DFT results

compound & symmetry & functional & result \\
\hline
Bi$_{2}$MgFeO$_{6}$ & R3 & r2SCAN+U & magnitude of m$_{s}$(Fe) with SOC 3.92 μB \\
K$_{2}$PuBr$_{5}$ & Pnma & r2SCAN+U & magnitude of m$_{s}$(Pu) with SOC 4.67 μB; net spin moment with SOC 4.86 μB per formula unit \\